Simulation summary

UCaBa2O6 (P2_1/c) by r2SCAN => total spin moment per formula unit 0.00 μB
InRhU (P-62m) by HSE06 (remark: other calculations of this phase find no net moment) => magnetic moment per formula unit 2.40 μB
Mg3SbN (P6_3/mmc) by r2SCAN => magnetic moment 0.16 μB/formula unit
AlTa2Ti2C3 MAX phase by r2SCAN => magnetic moment per formula unit 0.00 μB
YIr3B (Pm-3m) by r2SCAN => total magnetic moment per formula unit 0.00 μB
Ni3ZnO7 (R-3) by r2SCAN+U => net magnetic moment 0.00 μB per formula unit
CoY2Ge6 (Fm-3m) by r2SCAN => net moment 0.00 μB/formula unit
Ba2B3C15 (P63/mmc) by r2SCAN => magnetic moment 0.00 μB/formula unit
tetragonal ZrOS by HSE06+D3 => net moment 0.00 μB/formula unit
W2BiTlO8 (C2/c) by r2SCAN => net magnetisation 0.00 μB per formula unit
TaRhO4 (P-42_1m) by r2SCAN+rVV10 => magnetic moment 0.00 μB per formula unit
Ir3La2Ca3O12 (P-62m) by PBE => magnetic moment per formula unit 0.66 μB
Ga2LiAsSe2 (I-4m2) by r2SCAN => total spin moment 0.00 μB per formula unit
Rh2Ta (Pnma) by r2SCAN => total spin moment per formula unit 0.00 μB
Mn2AsPSe8 (P-1) by r2SCAN+SOC (remark: another spin order may be lower) => total magnetic moment 4.80 μB/formula unit
MnBiO3 (R3m) by optB88-vdW => total magnetic moment per formula unit 4.0 μB
CoMnO4 (Imma) by HISS (remark: another spin order may be lower) => total spin moment 4.00 μB per formula unit
Hg2NiF4 (Imma) by PBE+U (remark: another spin order may be lower) => total magnetic moment per formula unit 2.00 μB
Fe2YBaO5 (P4/mmm) by HSE06 (remark: other calculations of this phase find no net moment) => magnetic moment 9.00 μB/formula unit
MnAs2O6 (P6_3/mcm) by r2SCAN => magnetic moment 0.00 μB/formula unit
Pt4TeSe3 (Cm) by vdW-DF3-opt2 => net moment per formula unit 0.00 μB
Ni2PdCoN (P4/mmm) by OFR2 => net moment 2.95 μB/formula unit
OsZr5C3 (P4/nmm) by r2SCAN => magnetic moment per formula unit 0.00 μB
Al2Be3C3 (P3m1) by r2SCAN => magnetic moment 0.00 μB/formula unit